SnGeTe2 (Pm, no. 6) by DFT (LDA) -> energy of mixing from GeTe and SnTe in the R3m structure 26.16 meV/atom, highest zone-centre vibration of the computed cell 129.2 cm⁻¹
Ti3Si0.214Ge0.786C2 (P6_3/mmc, no. 194), random solid solution by DFT (r2SCAN) -> mixing energy 0.6 meV/atom, interaction parameter 0.023 eV per shared site, density 5.23 g/cm³, volume above Vegard's law 0.0 %
ZrSiNbN3 (P3m1, no. 156) by DFT (r2SCAN) (remark: without LO-TO splitting) -> top optical phonon 731 cm-1
Li2RaSiS4 (I-42m, no. 121) by TASK -> theoretical band gap 4.38 eV